Mn2ZnGa (space group P4/mmm) / DFT (PBEsol) / unit cell volume (4 atoms) 50.93 Å³ / volume per atom 12.73 Å³
ScF3 (space group Pm-3m) / DFT (LDA) / unit cell volume 62.75 Å³ / number of atoms in the cell 4